Calculated properties

formula & space group & case & method & remark & energy of the lowest plasmon for the best-conducting or the mean polarisation [eV] \\
\hline
Y$_2$Sc$_4$SiS$_5$ & C2/m & wavelength: 555, thickness: 200 & PBEsol, for the best-conducting or the mean polarisation & above a zero of ε1 at 1.67 eV that is too damped to count & 17.91 \\
Ti$_9$B$_2$N$_8$ & R-3m & - & r²SCAN, for the best-conducting or the mean polarisation & above a zero of ε1 at 2.70 eV that is too damped to count & 12.90 \\
ScHfN$_2$ & I4$_1$/amd & - & r²SCAN, for the best-conducting or the mean polarisation & - & 2.52 \\
Mn$_3$As & Cmcm & - & r²SCAN, for the best-conducting or the mean polarisation & above a zero of ε1 at 0.73 eV that is too damped to count & 16.61 \\
LiSr3Tl & Cmcm & wavelength: 555, thickness: 200 & PBEsol, for the best-conducting or the mean polarisation & - & 6.09 \\